DFT results

La2NbO5 (space group No. 12) by DFT-r2SCAN → unit cell volume (Z = 12) 1499 Å³
NdZnAl (space group P-62m) by DFT-r2SCAN → unit cell volume 196.0 Å³, number of atoms in the cell 9